DFT results

antifluorite Be<sub>2</sub>B / r²SCAN / bulk modulus B<sub>0</sub> 148 GPa [measured: bulk modulus = 124 GPa (298 K, adiabatic)]
hexagonal NaCdSb in P6<sub>3</sub>/mmc / GGA-PBEsol / frequency of the lowest Γ-point optical mode (negative values denote imaginary frequencies) -65.75 cm⁻¹
h-BN in P63/mmc / r2SCAN+rVV10 / n(B 2p) per atom summed over filled states 1.3 / B 2p-band center vs. VBM (occupied states) -4.29 eV / n(N 2p) per atom summed over filled states 4.2 / N 2p-band center vs. VBM (occupied states) -4.23 eV
amorphous Ta44Ge40Hf16 oxide / r2SCAN+rVV10 (remark: a learned potential made the glass) / mass per unit volume 6.374 g/cm^3 / modulus of elasticity 80.981 GPa / mean coordination of the cations 5.147 / mean bond length 1.915 Å / per-atom formation energy -2.627 eV atom⁻¹
tetragonal Fr<sub>3</sub>WF<sub>8</sub> in I-42m / r2SCAN+U / average electron effective mass 3.40 mₑ
orthorhombic Li<sub>2</sub>VCl<sub>4</sub> in Cmmm / r2SCAN+U / band gap pressure coefficient -10.9 meV/GPa / calculated V(dE_g/dV) 0.29 eV / calculated V(∂E<sub>g</sub>^dir/∂V) 0.28 eV / d ln M/d ln V 0.03 / bulk modulus 26.7 GPa
cubic PbMnO<sub>3</sub> in Pm-3m / r2SCAN+U (remark: has imaginary modes) / frequency of the most unstable phonon mode -165 cm⁻¹
rhombohedral Rb<sub>2</sub>Nb<sub>6</sub>VCl<sub>18</sub> in R-3, at 600 kelvin / r2SCAN+U / κ<sub>L</sub> along a in a single 100 nm grain 0.56 W/(m·K) / lattice thermal conductivity κ<sub>L</sub> of an individual 100 nm crystallite along the b axis 0.56 W/(m·K) / lattice thermal conductivity along the c axis within a single 100 nm grain 0.62 W/(m·K)
monoclinic Fe<sub>2</sub>Ni<sub>2</sub>PdAs<sub>4</sub> in P2<sub>1</sub>/m / r2SCAN+rVV10 / crystal density 8.09 g/cm^3 / formation energy ΔE<sub>cp</sub> relative to the most competing phases 92 meV per atom / cohesive energy per atom 4.21 eV atom⁻¹ / total density of states (TDOS) at E<sub>F</sub> 0.46 per eV per atom
Ta2W3GeSi9 in I4mm, (110) surface / r2SCAN+rVV10 / surface energy γ 2.6 J m⁻²
R-3m Sr2NBr(0001) on F-43m CdTe(110) / r2SCAN+rVV10 / work of separation W<sub>sep</sub> 0.32 J m⁻² / shortest interfacial contact distance 2.81 Å / interface dipole (ID) 0.27 eV
tetragonal TaNiPd<sub>2</sub> in I4/mmm / r²SCAN / average volume per atom 14 Å³ per atom
galena (PbS) in Fm-3m, under biaxial strain of +2% in the (111) plane, other dimensions fixed / PET-OMAD-S (machine-learned potential) / strain energy 7.180 meV per atom / average in-plane stress (σ<sub>xx</sub> + σ<sub>yy</sub>)/2 (tensile > 0) 2.149 GPa
tetragonal NbMnGa in I4mm, same cell size and shape as VMnGa / WC / DOS within ~0.2 eV of E<sub>F</sub> 0.967 states/eV per atom / mean Fermi speed 2.185 10⁵ m/s
trigonal Rb<sub>2</sub>Fe<sub>4</sub>O<sub>7</sub> in P-31m / r2SCAN with spin–orbit coupling / anisotropy constant K 0.080 MJ/m³ / magnetic anisotropy ΔE 0.021 meV per magnetic atom
rock-salt TbN(100) on orthorhombic CaH<sub>2</sub>(100) / r2SCAN+rVV10 with HSE06 band edges (remark: 4f levels left out) / valence band offset of the film with respect to the substrate 1.31 eV / conduction band offset of the film with respect to the substrate -2.09 eV